Calculated properties

1. IrCuIn2 (P4/mmm): DFT-PBEsol resistivity times mean free path, ρλ (in the basal plane) 11.96 10⁻¹⁶ Ω m², resistivity times mean free path, ρλ (along c) 14.30 10⁻¹⁶ Ω m²
2. MoVC2 (P-3m1): DFT-r2SCAN resistivity times mean free path, ρλ (in the basal plane) 7.408 10⁻¹⁶ Ω m², resistivity times mean free path, ρλ (along c) 7.589 10⁻¹⁶ Ω m²
3. hcp Ag (P63/mmc), at 1.5 GPa: DFT-PBEsol resistivity times mean free path, ρλ (in the basal plane) 7.875 10⁻¹⁶ Ω m², resistivity times mean free path, ρλ (along c) 8.696 10⁻¹⁶ Ω m²
4. BaLi5 (P6/mmm): DFT-PBEsol resistivity times mean free path, ρλ (in the basal plane) 31.39 10⁻¹⁶ Ω m², resistivity times mean free path, ρλ (along c) 10.36 10⁻¹⁶ Ω m², Poisson's ratio (Hill average) 0.334, longitudinal speed of sound in a polycrystal 3.308 km/s, transverse speed of sound in a polycrystal 1.653 km/s, elastic Debye temperature 181.6 K
5. fcc Cu, +0.75% biaxial strain in the (001) plane: DFT-r2SCAN resistivity times mean free path, ρλ (in the basal plane) 6.574 10⁻¹⁶ Ω m², resistivity times mean free path, ρλ (along c) 6.625 10⁻¹⁶ Ω m², energy relative to the unstrained cell 0.359 meV/atom, mean in-plane stress, positive in tension 0.802 GPa
6. TiNbB (P3m1): DFT-r2SCAN resistivity times mean free path, ρλ (in the basal plane) 10.75 10⁻¹⁶ Ω m², resistivity times mean free path, ρλ (along c) 33.55 10⁻¹⁶ Ω m², Poisson's ratio (Hill average) 0.286, longitudinal speed of sound in a polycrystal 6.338 km/s, transverse speed of sound in a polycrystal 3.469 km/s, elastic Debye temperature 472.4 K
7. TiTaCN (P3m1), on the lattice of ZrTaCN: DFT-PBEsol resistivity times mean free path, ρλ (in the basal plane) 24.26 10⁻¹⁶ Ω m², resistivity times mean free path, ρλ (along c) 11.08 10⁻¹⁶ Ω m²
8. B2 RuAl (Pm-3m), +2.4% biaxial strain in the (001) plane, other dimensions held: optB88-vdW resistivity times mean free path, ρλ (in the basal plane) 5.940 10⁻¹⁶ Ω m², resistivity times mean free path, ρλ (along c) 5.582 10⁻¹⁶ Ω m², mean in-plane stress, positive in tension 9.775 GPa
9. Ta3MoC2 (P3m1): DFT-r2SCAN resistivity times mean free path, ρλ (in the basal plane) 18.43 10⁻¹⁶ Ω m², resistivity times mean free path, ρλ (along c) 16.24 10⁻¹⁶ Ω m², Poisson's ratio (Hill average) 0.274, longitudinal speed of sound in a polycrystal 5.859 km/s, transverse speed of sound in a polycrystal 3.268 km/s, elastic Debye temperature 455.4 K
10. fcc Ir (Fm-3m), -1.5% biaxial strain in the (001) plane: DFT-PBE resistivity times mean free path, ρλ (in the basal plane) 3.709 10⁻¹⁶ Ω m², resistivity times mean free path, ρλ (along c) 3.423 10⁻¹⁶ Ω m²
11. Ir3Pt (P-6m2): DFT-PBEsol resistivity times mean free path, ρλ (in the basal plane) 4.578 10⁻¹⁶ Ω m², resistivity times mean free path, ρλ (along c) 4.200 10⁻¹⁶ Ω m²
12. RuTi2C2N (P-3m1): DFT-PBEsol resistivity times mean free path, ρλ (in the basal plane) 16.72 10⁻¹⁶ Ω m², resistivity times mean free path, ρλ (along c) 6.899 10⁻¹⁶ Ω m², Poisson's ratio (Hill average) 0.310, longitudinal speed of sound in a polycrystal 8.376 km/s, transverse speed of sound in a polycrystal 4.393 km/s, elastic Debye temperature 687.6 K
13. gamma-ZrH (P42/mmc): DFT-PBEsol resistivity times mean free path, ρλ (in the basal plane) 16.34 10⁻¹⁶ Ω m², resistivity times mean free path, ρλ (along c) 8.174 10⁻¹⁶ Ω m²
14. Al2NbRu3 (P4/mmm): DFT-PBEsol resistivity times mean free path, ρλ (in the basal plane) 13.81 10⁻¹⁶ Ω m², resistivity times mean free path, ρλ (along c) 12.09 10⁻¹⁶ Ω m², Poisson's ratio (Hill average) 0.285, longitudinal speed of sound in a polycrystal 6.566 km/s, transverse speed of sound in a polycrystal 3.598 km/s, elastic Debye temperature 495.2 K
15. MoAl2 (P4/mmm): DFT-r2SCAN resistivity times mean free path, ρλ (in the basal plane) 15.02 10⁻¹⁶ Ω m², resistivity times mean free path, ρλ (along c) 17.49 10⁻¹⁶ Ω m²
16. Mo (Im-3m), -1.6% biaxial strain in the (001) plane: DFT-r2SCAN resistivity times mean free path, ρλ (in the basal plane) 6.024 10⁻¹⁶ Ω m², resistivity times mean free path, ρλ (along c) 6.044 10⁻¹⁶ Ω m², energy relative to the unstrained cell 14.31 meV/atom, mean in-plane stress, positive in tension -9.334 GPa
17. MoRuRhAl (P4mm): DFT-r2SCAN resistivity times mean free path, ρλ (in the basal plane) 7.367 10⁻¹⁶ Ω m², resistivity times mean free path, ρλ (along c) 9.545 10⁻¹⁶ Ω m²
18. Pt2Si (I4/mmm), +3% biaxial strain in the (001) plane, other dimensions held: DFT-PBEsol resistivity times mean free path, ρλ (in the basal plane) 17.06 10⁻¹⁶ Ω m², resistivity times mean free path, ρλ (along c) 6.638 10⁻¹⁶ Ω m², energy relative to the unstrained cell 43.19 meV/atom, mean in-plane stress, positive in tension 13.83 GPa
19. TaRuGe (P4/nmm): DFT-PBEsol resistivity times mean free path, ρλ (in the basal plane) 11.08 10⁻¹⁶ Ω m², resistivity times mean free path, ρλ (along c) 12.71 10⁻¹⁶ Ω m², Poisson's ratio (Hill average) 0.343, longitudinal speed of sound in a polycrystal 4.853 km/s, transverse speed of sound in a polycrystal 2.372 km/s, elastic Debye temperature 317.4 K
20. rock-salt SnAs, +2% uniaxial strain along [001]: DFT-PBEsol resistivity times mean free path, ρλ (in the basal plane) 9.265 10⁻¹⁶ Ω m², resistivity times mean free path, ρλ (along c) 9.385 10⁻¹⁶ Ω m², energy relative to the unstrained cell 4.204 meV/atom, uniaxial stress, positive in tension 2.890 GPa
21. TaRe2 (P-3m1): AM05 resistivity times mean free path, ρλ (in the basal plane) 5.346 10⁻¹⁶ Ω m², resistivity times mean free path, ρλ (along c) 6.789 10⁻¹⁶ Ω m²
22. L12 ScAl3, +2.4% biaxial strain in the (111) plane, other dimensions held: DFT-PBEsol resistivity times mean free path, ρλ (in the basal plane) 12.96 10⁻¹⁶ Ω m², resistivity times mean free path, ρλ (along c) 13.25 10⁻¹⁶ Ω m², energy relative to the unstrained cell 12.92 meV/atom, mean in-plane stress, positive in tension 4.807 GPa
23. InAuCuSn (P3m1): DFT-PBEsol resistivity times mean free path, ρλ (in the basal plane) 9.609 10⁻¹⁶ Ω m², resistivity times mean free path, ρλ (along c) 13.12 10⁻¹⁶ Ω m²
24. D022 TiAl3: DFT-r2SCAN resistivity times mean free path, ρλ (in the basal plane) 13.95 10⁻¹⁶ Ω m², resistivity times mean free path, ρλ (along c) 15.22 10⁻¹⁶ Ω m²
25. Ti2HfCN2 (P3m1): DFT-PBEsol resistivity times mean free path, ρλ (in the basal plane) 8.404 10⁻¹⁶ Ω m², resistivity times mean free path, ρλ (along c) 10.54 10⁻¹⁶ Ω m², Poisson's ratio (Hill average) 0.219, longitudinal speed of sound in a polycrystal 7.912 km/s, transverse speed of sound in a polycrystal 4.748 km/s, elastic Debye temperature 719.5 K
26. Pd (Fm-3m), +0.75% biaxial strain in the (001) plane: WC resistivity times mean free path, ρλ (in the basal plane) 4.065 10⁻¹⁶ Ω m², resistivity times mean free path, ρλ (along c) 4.085 10⁻¹⁶ Ω m², energy relative to the unstrained cell 0.838 meV/atom, mean in-plane stress, positive in tension 1.091 GPa
27. hexagonal NbB2, -0.5% uniaxial strain along [0001]: DFT-PBEsol resistivity times mean free path, ρλ (in the basal plane) 6.189 10⁻¹⁶ Ω m², resistivity times mean free path, ρλ (along c) 5.790 10⁻¹⁶ Ω m², energy relative to the unstrained cell 0.332 meV/atom, uniaxial stress, positive in tension -1.845 GPa
28. Hf2Pd (I4/mmm), +0.5% biaxial strain in the (001) plane: DFT-r2SCAN resistivity times mean free path, ρλ (in the basal plane) 11.99 10⁻¹⁶ Ω m², resistivity times mean free path, ρλ (along c) 12.84 10⁻¹⁶ Ω m², energy relative to the unstrained cell 0.527 meV/atom, mean in-plane stress, positive in tension 0.950 GPa
29. hcp Mg, at 4 GPa: DFT-PBEsol resistivity times mean free path, ρλ (in the basal plane) 9.817 10⁻¹⁶ Ω m², resistivity times mean free path, ρλ (along c) 8.976 10⁻¹⁶ Ω m²
30. NbP2 (P6/mmm): DFT-r2SCAN resistivity times mean free path, ρλ (in the basal plane) 6.460 10⁻¹⁶ Ω m², resistivity times mean free path, ρλ (along c) 5.049 10⁻¹⁶ Ω m²
31. NbSiC2 (P3m1): DFT-r2SCAN resistivity times mean free path, ρλ (in the basal plane) 12.20 10⁻¹⁶ Ω m², resistivity times mean free path, ρλ (along c) 8.878 10⁻¹⁶ Ω m², Poisson's ratio (Hill average) 0.293, longitudinal speed of sound in a polycrystal 8.175 km/s, transverse speed of sound in a polycrystal 4.423 km/s, elastic Debye temperature 636.1 K
32. SrB2 (P6/mmm): DFT-r2SCAN resistivity times mean free path, ρλ (in the basal plane) 10.89 10⁻¹⁶ Ω m², resistivity times mean free path, ρλ (along c) 23.57 10⁻¹⁶ Ω m²